Calculated properties

strontium magnesium molybdate (#87); r2SCAN; electric field gradient Vzz at Sr: -3.40 ×10²¹ V/m²; ηQ(Sr): 0.00; absolute value of the nuclear quadrupole coupling constant of strontium: 25.1 MHz; highest nuclear quadrupole resonance frequency of strontium: 4.18 MHz; electric field gradient Vzz at Mg: 0.094 ×10²¹ V/m²; ηQ(Mg): 0.00